Simulation summary

With r²SCAN, we obtain for Tb2Co2I (P63/mmc) a quadrupole coupling size (I) of 230 MHz and a highest NQR line (I) of 68.9 MHz.